Formula & Space group & System & Functional & Result \\
\hline
Rb2Li2SiO4 & P-1 & Al on Si's site & r2SCAN with HSE06 band edges & (+1/0) thermodynamic transition level below the conduction band edge 5.57 eV; (0/-1) thermodynamic transition level above the valence band edge 1.52 eV; (0/-1) thermodynamic transition level below the conduction band edge 4.21 eV \\
CdIn$_4$P$_4$Se & #160 & point defect Sn$_{\mathrm{In}}$, site 3a: 0 0 0.8 & r2SCAN+rVV10 with HSE06 band edges & (+1/0) thermodynamic transition level below the conduction band edge 0.01 eV \\